Simulation summary

Within r2SCAN, RbNaCoMnSe3 in Cm, no. 8 is found to have a unit-cell volume (Z = 4) of 754.6 Å³ and a volume per atom of 26.95 Å³.
MgZnSSe in Pmm2, no. 25 was studied in PBE, where its unit-cell volume (4 atoms) equals 93.30 Å³.
Na2SnCl6 in Fm-3m was studied in PET-OMat-S (machine-learned potential), where its unit-cell volume (36 atoms) equals 998.4 Å³.
Within r2SCAN, Si3O4Br2Cl2 in I4_1, no. 80 is found to have a unit-cell volume (44 atoms) of 1291 Å³.
Lu2Re3Si5 in P4/mnc, no. 128 was studied in r2SCAN, where its unit-cell volume (Z = 4) equals 643.2 Å³.
AgInSn in P3m1, no. 156 was studied in PBE, where its unit-cell volume (Z = 1) equals 72.11 Å³.
Er2Mg2Ru in I4/mmm, no. 139 was studied in r2SCAN, where its unit-cell volume equals 230.6 Å³, its number of atoms in the cell equals 10 and its volume per atom equals 23.06 Å³.
gallium(III) nitride (GaN) was studied in rev-vdW-DF2, where its unit-cell volume (Z = 2) equals 46.31 Å³.
Within r2SCAN, CsLa(CO3)2 in C2/c, no. 15 is found to have a unit-cell volume (40 atoms) of 632.0 Å³.
Within BEEF-vdW, tantalum(V) oxide (Ta2O5) in Pbam, no. 55 is found to have a unit-cell volume (Z = 2) of 244.5 Å³.
Within r2SCAN+U, MnTiGeO6 in P4_2nm, no. 102 is found to have a unit-cell volume of 174.6 Å³ and a number of formula units Z of 2.
zinc-blende cobalt mononitride was studied in PET-OMat-S (machine-learned potential), where its unit-cell volume equals 76.71 Å³ and its number of formula units Z equals 4.
Within r2SCAN, MoWPt4 in P6/mmm, no. 191 is found to have a unit-cell volume (6 atoms) of 92.31 Å³.
Within r2SCAN, UOs3 in Pm-3m, no. 221 is found to have a unit-cell volume (Z = 1) of 64.24 Å³.
AgGaI4 in Pmn2_1, no. 31 was studied in r2SCAN+rVV10, where its unit-cell volume (Z = 2) equals 451.6 Å³.
Mg7ZnO8 in P2/m, no. 10 was studied in PET-OMat-S (machine-learned potential), where its unit-cell volume equals 155.3 Å³ and its number of atoms in the cell equals 16.
Within r2SCAN, TiNbAlC in P-3m1, no. 164 is found to have a unit-cell volume of 113.8 Å³ and a number of formula units Z of 2.
Within PBEsol, Ag2ZnI4 in Aem2 is found to have a unit-cell volume (Z = 4) of 946.0 Å³.
Within r2SCAN+D3(BJ)-ATM, RbCdInI6 in P312, no. 149 is found to have a unit-cell volume of 399.8 Å³, a number of atoms in the cell of 9 and a volume per atom of 44.43 Å³.
InGaAl3As3Sb2 in C222, no. 21 was studied in r2SCAN, where its unit-cell volume equals 1060 Å³, its number of formula units Z equals 4 and its volume per atom equals 26.50 Å³.
Within OFR2, LaNiP in I4_1md, no. 109 is found to have a unit-cell volume (12 atoms) of 223.9 Å³.
MoReS4 in P-6m2 was studied in rev-vdW-DF2, where its unit-cell volume (6 atoms) equals 106.0 Å³.
MnZnGe in P4/nmm, no. 129 was studied in r2SCAN (remark: not the ground state), where its unit-cell volume (Z = 2) equals 94.42 Å³.
Within PBEsol, Y2Sc2Ge2N in I4/mmm is found to have a unit-cell volume (14 atoms) of 271.7 Å³ and a volume per atom of 19.41 Å³.
Within PBEsol, Hg2Ge2Bi3As in C2, no. 5 is found to have a unit-cell volume (Z = 2) of 490.3 Å³.
Within PBEsol, PdAg4Zn4 in I4/mmm is found to have a unit-cell volume of 271.7 Å³ and a number of formula units Z of 2.
KCN5O2 in Cc, no. 9 was studied in PET-MAD-S 1.6 (machine-learned potential), where its unit-cell volume (Z = 4) equals 506.8 Å³.
Within MACE-MPA-0 (machine-learned potential), MgSiAs2 in Pna21 is found to have a unit-cell volume of 388.2 Å³, a number of formula units Z of 4 and a volume per atom of 24.27 Å³.
Cs2Sr3I8 in C2/m was studied in r2SCAN+rVV10, where its unit-cell volume (Z = 2) equals 1399 Å³.
rutile (titania) was studied in HSE06, where its unit-cell volume (6 atoms) equals 61.78 Å³.
Sn3PtS6Se2 in P3m1, no. 156 was studied in PET-OMat-S+D3(BJ) (machine-learned potential), where its unit-cell volume (12 atoms) equals 265.6 Å³.
Within r2SCAN, CoNi2OsRhPt4 in I4mm, no. 107 is found to have a unit-cell volume of 244.3 Å³ and a number of atoms in the cell of 18.